Calculated properties

Calculations on Y2CoRu3Si4 in No. 115 with r2SCAN meta-GGA yield a volume-normalised absorption cross-section of a small spherical particle in water over 400–700 nm of 19 μm²/μm³ and a volume-normalised absorption cross-section of a small spherical particle in water over 700–1350 nm of 7.6 μm²/μm³.
With r2SCAN meta-GGA, we obtain for TaMn4Zn in No. 216 a volume-normalised absorption cross-section of a small spherical particle in water over 400–700 nm of 12 μm²/μm³ and a volume-normalised absorption cross-section of a small spherical particle in water over 700–1350 nm of 3.0 μm²/μm³.
With r2SCAN meta-GGA, we obtain for ZrRuGa5 in No. 123 a volume-normalised absorption cross-section of a small spherical particle in water over 400–700 nm of 14 μm²/μm³ and a volume-normalised absorption cross-section of a small spherical particle in water over 700–1350 nm of 7.2 μm²/μm³.
Calculations on Ba3Zn3Ge2 in No. 63 with r2SCAN meta-GGA yield a volume-normalised absorption cross-section of a small spherical particle in water over 400–700 nm of 19 μm²/μm³ and a volume-normalised absorption cross-section of a small spherical particle in water over 700–1350 nm of 5.7 μm²/μm³.
Calculations on Hf4NiSi in No. 97 with r2SCAN meta-GGA yield a volume-normalised absorption cross-section of a small spherical particle in water over 400–700 nm of 18 μm²/μm³ and a volume-normalised absorption cross-section of a small spherical particle in water over 700–1350 nm of 4.4 μm²/μm³.
With r2SCAN meta-GGA, we obtain for Ni3Ge2 in No. 62 a volume-normalised absorption cross-section of a small spherical particle in water over 400–700 nm of 21 μm²/μm³ and a volume-normalised absorption cross-section of a small spherical particle in water over 700–1350 nm of 4.7 μm²/μm³.
Calculations on CaY2As2 in P4/mbm with r2SCAN meta-GGA yield a volume-normalised absorption cross-section of a small spherical particle in water over 400–700 nm of 13 μm²/μm³ and a volume-normalised absorption cross-section of a small spherical particle in water over 700–1350 nm of 6.3 μm²/μm³.
Calculations on LaTiPt2Al in No. 119 with r2SCAN meta-GGA yield a volume-normalised absorption cross-section of a small spherical particle in water over 400–700 nm of 18 μm²/μm³ and a volume-normalised absorption cross-section of a small spherical particle in water over 700–1350 nm of 6.0 μm²/μm³.
Calculations on Mg3IrAg2 in Cmmm with r2SCAN meta-GGA yield a volume-normalised absorption cross-section of a small spherical particle in water over 400–700 nm of 22 μm²/μm³ and a volume-normalised absorption cross-section of a small spherical particle in water over 700–1350 nm of 3.2 μm²/μm³.
With r2SCAN meta-GGA, we obtain for Zr2AuSb3 in No. 115 a volume-normalised absorption cross-section of a small spherical particle in water over 400–700 nm of 12 μm²/μm³ and a volume-normalised absorption cross-section of a small spherical particle in water over 700–1350 nm of 5.6 μm²/μm³.
Calculations on MgNiZn2 in No. 139 with r2SCAN meta-GGA yield a volume-normalised absorption cross-section of a small spherical particle in water over 400–700 nm of 11 μm²/μm³ and a volume-normalised absorption cross-section of a small spherical particle in water over 700–1350 nm of 4.5 μm²/μm³.
Calculations on TaPd12In3 in P4/mmm with r2SCAN meta-GGA yield a volume-normalised absorption cross-section of a small spherical particle in water over 400–700 nm of 13 μm²/μm³ and a volume-normalised absorption cross-section of a small spherical particle in water over 700–1350 nm of 3.2 μm²/μm³.
With r2SCAN meta-GGA, we obtain for WRu5Si4 in No. 123 a volume-normalised absorption cross-section of a small spherical particle in water over 400–700 nm of 9.9 μm²/μm³ and a volume-normalised absorption cross-section of a small spherical particle in water over 700–1350 nm of 7.7 μm²/μm³.
Calculations on Ni2ZnGa2 in No. 127 with r2SCAN meta-GGA yield a volume-normalised absorption cross-section of a small spherical particle in water over 400–700 nm of 16 μm²/μm³ and a volume-normalised absorption cross-section of a small spherical particle in water over 700–1350 nm of 5.1 μm²/μm³.
Calculations on AuGaCl5 in C2/c with r²SCAN+rVV10 yield a volume-normalised absorption cross-section of a small spherical particle in water over 400–700 nm of 4.3 μm²/μm³ and a volume-normalised absorption cross-section of a small spherical particle in water over 700–1350 nm of 16 μm²/μm³.
Calculations on CrMnFeGa in No. 216 with r2SCAN meta-GGA yield a volume-normalised absorption cross-section of a small spherical particle in water over 400–700 nm of 8.8 μm²/μm³ and a volume-normalised absorption cross-section of a small spherical particle in water over 700–1350 nm of 6.4 μm²/μm³.
With r2SCAN meta-GGA, we obtain for Sc3GaO in No. 221 a volume-normalised absorption cross-section of a small spherical particle in water over 400–700 nm of 16 μm²/μm³ and a volume-normalised absorption cross-section of a small spherical particle in water over 700–1350 nm of 3.8 μm²/μm³.
With r2SCAN meta-GGA, we obtain for MgPd2 in No. 12 a volume-normalised absorption cross-section of a small spherical particle in water over 400–700 nm of 19 μm²/μm³ and a volume-normalised absorption cross-section of a small spherical particle in water over 700–1350 nm of 5.6 μm²/μm³.
With r2SCAN meta-GGA, we obtain for Mg2ScTa3N6 in No. 12 a volume-normalised absorption cross-section of a small spherical particle in water over 400–700 nm of 27 μm²/μm³ and a volume-normalised absorption cross-section of a small spherical particle in water over 700–1350 nm of 8.4 μm²/μm³.
With r2SCAN meta-GGA, we obtain for Ba2RhAgGa in No. 129 a volume-normalised absorption cross-section of a small spherical particle in water over 400–700 nm of 30 μm²/μm³ and a volume-normalised absorption cross-section of a small spherical particle in water over 700–1350 nm of 9.1 μm²/μm³.
Calculations on Mg2Pd2AgZn5 in No. 127 with r2SCAN meta-GGA yield a volume-normalised absorption cross-section of a small spherical particle in water over 400–700 nm of 19 μm²/μm³ and a volume-normalised absorption cross-section of a small spherical particle in water over 700–1350 nm of 2.1 μm²/μm³.
With r2SCAN meta-GGA, we obtain for LuPdAs in No. 189 a volume-normalised absorption cross-section of a small spherical particle in water over 400–700 nm of 11 μm²/μm³ and a volume-normalised absorption cross-section of a small spherical particle in water over 700–1350 nm of 3.0 μm²/μm³.
With r2SCAN meta-GGA, we obtain for Mg5Pd2 in No. 72 a volume-normalised absorption cross-section of a small spherical particle in water over 400–700 nm of 24 μm²/μm³ and a volume-normalised absorption cross-section of a small spherical particle in water over 700–1350 nm of 1.6 μm²/μm³.
With r2SCAN meta-GGA, we obtain for Ni6Ge2Sb in P-62m a volume-normalised absorption cross-section of a small spherical particle in water over 400–700 nm of 20 μm²/μm³ and a volume-normalised absorption cross-section of a small spherical particle in water over 700–1350 nm of 5.0 μm²/μm³.
Calculations on Sr3Pt4Al4 in Cmcm with r2SCAN meta-GGA yield a volume-normalised absorption cross-section of a small spherical particle in water over 400–700 nm of 26 μm²/μm³ and a volume-normalised absorption cross-section of a small spherical particle in water over 700–1350 nm of 5.6 μm²/μm³.
Calculations on CoNi2CuN in No. 123 with r2SCAN meta-GGA yield a volume-normalised absorption cross-section of a small spherical particle in water over 400–700 nm of 20 μm²/μm³ and a volume-normalised absorption cross-section of a small spherical particle in water over 700–1350 nm of 6.9 μm²/μm³.
Calculations on BaPt6Ga12 in No. 166 with r2SCAN meta-GGA yield a volume-normalised absorption cross-section of a small spherical particle in water over 400–700 nm of 12 μm²/μm³ and a volume-normalised absorption cross-section of a small spherical particle in water over 700–1350 nm of 3.4 μm²/μm³.
Calculations on Ti5Co in No. 63 with r2SCAN meta-GGA yield a volume-normalised absorption cross-section of a small spherical particle in water over 400–700 nm of 12 μm²/μm³ and a volume-normalised absorption cross-section of a small spherical particle in water over 700–1350 nm of 4.3 μm²/μm³.
Calculations on WMo2NiB3 in No. 63 with r2SCAN meta-GGA yield a volume-normalised absorption cross-section of a small spherical particle in water over 400–700 nm of 12 μm²/μm³ and a volume-normalised absorption cross-section of a small spherical particle in water over 700–1350 nm of 4.0 μm²/μm³.
Calculations on Nb5Ir7 in Pmm2 with r2SCAN meta-GGA yield a volume-normalised absorption cross-section of a small spherical particle in water over 400–700 nm of 9.4 μm²/μm³ and a volume-normalised absorption cross-section of a small spherical particle in water over 700–1350 nm of 3.7 μm²/μm³.
With r²SCAN+rVV10, we obtain for Pd4AuTe8 in No. 166 a volume-normalised absorption cross-section of a small spherical particle in water over 400–700 nm of 23 μm²/μm³ and a volume-normalised absorption cross-section of a small spherical particle in water over 700–1350 nm of 4.6 μm²/μm³.
Calculations on SnSbSe3 in No. 160 with r²SCAN+rVV10 yield a volume-normalised absorption cross-section of a small spherical particle in water over 400–700 nm of 8.3 μm²/μm³ and a volume-normalised absorption cross-section of a small spherical particle in water over 700–1350 nm of 4.5 μm²/μm³.